Calculated properties

formula & symmetry & functional & result \\
\hline
Fe2Al3Sn & Fd-3m & SevenNet-l3i5 (machine-learned potential) & unit-cell volume 1457 Å³; number of atoms in the cell 96 \\
AcLaTl$_2$Te$_3$Se & Pm & SevenNet-l3i5 (machine-learned potential) & unit-cell volume 312.3 Å³; number of formula units Z 1 \\
AgAsS & Pnma & HSE06 & unit-cell volume (Z = 4) 284.1 Å³ \\
CaLa$_4$Bi$_5$ intermetallic & Immm & r2SCAN+rVV10 & unit-cell volume 720.0 Å³; number of formula units Z 2 \\
mercury thioindate thiospinel & - & r2SCAN & unit-cell volume 1310 Å³; number of atoms in the cell 56; volume per atom 23.39 Å³ \\
Cu$_7$In$_6$ intermetallic & R$\bar{3}$m & r2SCAN+D3(BJ)-ATM & unit-cell volume (hexagonal axes, Z = 3) 634.1 Å³; volume per atom 16.26 Å³ \\
Cd$_2$Sn$_2$SeS$_2$Te & P4mm & PBEsol & unit-cell volume 195.4 Å³; number of atoms in the cell 8 \\
Hg$_6$Te$_5$Se & Pm & Stillinger-Weber (force field) & unit-cell volume (12 atoms) 392.7 Å³ \\
HfTi2Au6 & C2/m & r2SCAN & unit-cell volume 316.8 Å³; number of atoms in the cell 18 \\
Sc$_2$ZrCo$_3$ intermetallic & P4/mmm & MACE-MPA-0 (machine-learned potential) & unit-cell volume 93.97 Å³; number of formula units Z 1 \\
Ti2WHf3 & P4/mmm & HSEsol & unit-cell volume (Z = 1) 114.9 Å³ \\
rock-salt CsF & Fm-3m & PBE0 & unit-cell volume 223.2 Å³; number of formula units Z 4 \\
AlB2-type HfB2 & P6/mmm & rSCAN & unit-cell volume 29.64 Å³; number of formula units Z 1; volume per atom 9.880 Å³ \\
barium strontium zirconium oxide Ba$_4$Sr$_2$ZrO$_8$ & I4/mmm & r2SCAN & unit-cell volume (Z = 2) 594.5 Å³; volume per atom 19.82 Å³ \\
gold mercury tin selenide Au$_2$HgSnSe$_4$ & I$\bar{4}$2m & MACE-MPA-0 (machine-learned potential) & unit-cell volume (16 atoms) 463.0 Å³ \\
SrLaTi$_2$O$_5$N & Pc & HSEsol & unit-cell volume 234.2 Å³; number of formula units Z 2; volume per atom 11.71 Å³ \\
magnesium zinc sulfide MgZn$_2$S$_3$ & Cmc2$_1$ & r2SCAN+rVV10 & unit-cell volume 488.9 Å³; number of formula units Z 4 \\
W2SbTe3 & Pmn21 & r2SCAN+rVV10 & unit-cell volume (Z = 2) 299.0 Å³ \\
tin selenide Sn$_4$Se$_9$ & P$\bar{3}$m1 & r2SCAN+rVV10 & unit-cell volume (Z = 2) 675.5 Å³; volume per atom 25.98 Å³ \\
sodium tin sulfide Na$_2$SnS$_3$ & C2/m & r2SCAN+rVV10 & unit-cell volume 501.1 Å³; number of atoms in the cell 24; volume per atom 20.88 Å³ \\
K2TeSe2 & Cmc21 & r2SCAN & unit-cell volume (20 atoms) 649.4 Å³ \\
MnNi2Al & Fm-3m & r2SCAN & unit-cell volume (Z = 4) 191.8 Å³ \\
cobalt oxide Co$_9$O$_{10}$ & P2 & r2SCAN+U & unit-cell volume 234.8 Å³; number of atoms in the cell 19 \\
potassium manganese zinc telluride K$_4$MnZnTe$_4$ & I222 & PBE & unit-cell volume 740.4 Å³; number of formula units Z 2 \\